First-principles data

| Crystal | Symmetry | Functional | Result |
|---|---|---|---|
| Sc$_{10}$Ge$_3$Bi$_3$ | P$\bar{6}$2m | r2SCAN | shortest Sc–Ge bond length 2.79 Å; shortest Sc–Sc bond length 2.81 Å; shortest Sc–Bi bond length 2.86 Å |
| Ba$_2$Au$_6$GaGe | Immm | r2SCAN | shortest Au–Ga bond length 2.52 Å; shortest Au–Ge bond length 2.53 Å; shortest Ba–Au bond length 3.52 Å |
| Ba$_5$Al$_5$Pb | P$\bar{6}$m2 | r2SCAN | shortest Al–Al bond length 2.71 Å; shortest Ba–Al bond length 3.51 Å; shortest Ba–Pb bond length 3.51 Å |
| Mn2RuIr9 | P4/mmm | r2SCAN | shortest Ir–Ir bond length 2.69 Å; shortest Mn–Ir bond length 2.69 Å; shortest Ru–Ir bond length 2.69 Å |
| V$_6$O$_{13}$ | Cm | r²SCAN+U | shortest V–O bond length 1.64 Å |
| La$_2$PtZn$_2$ | C2/m | r2SCAN | shortest Zn–Zn bond length 2.50 Å; shortest Pt–Zn bond length 2.59 Å; shortest La–Pt bond length 3.04 Å |
| Ca$_3$Ag$_2$Si$_4$O$_{14}$ | C2/c | r2SCAN | shortest Si–O bond length 1.59 Å; shortest Ag–O bond length 1.96 Å; shortest Ca–O bond length 2.30 Å |
| Y$_4$Mg$_3$Cu$_2$ | C2/m | r2SCAN | shortest Y–Cu bond length 2.75 Å; shortest Mg–Cu bond length 2.87 Å |
| Y6ZnIn | I4/mmm | r2SCAN | shortest Y–In bond length 3.20 Å; shortest Y–Zn bond length 3.20 Å; shortest Y–Y bond length 3.52 Å |
| La$_2$GeSi$_2$ | Cmcm | r2SCAN | shortest Si–Si bond length 2.34 Å; shortest Ge–Si bond length 2.55 Å; shortest La–Si bond length 3.13 Å |
| Cs$_4$CrS$_4$ | P4$_2$/nmc | r²SCAN+rVV10 | shortest Cr–S bond length 2.19 Å; shortest Cs–S bond length 3.50 Å |
| CoSbTe | Pmn2$_1$ | r2SCAN | shortest Co–Sb bond length 2.53 Å; shortest Co–Te bond length 2.54 Å |
| Ni9Pt2Ge | P4/mmm | r2SCAN | shortest Ni–Ge bond length 2.48 Å; shortest Ni–Ni bond length 2.48 Å; shortest Ni–Pt bond length 2.55 Å |
| LaCH | C2/m | r2SCAN | shortest C–C bond length 1.30 Å; shortest La–H bond length 2.44 Å |
| Cu$_2$SnSiAs$_4$ | I$\bar{4}$ | r2SCAN | shortest Cu–As bond length 2.35 Å; shortest Si–As bond length 2.38 Å; shortest Sn–As bond length 2.63 Å |
| Mg$_6$AgIn$_5$ | Cmmm | r2SCAN | shortest Mg–In bond length 3.01 Å; shortest Mg–Ag bond length 3.05 Å; shortest In–In bond length 3.16 Å |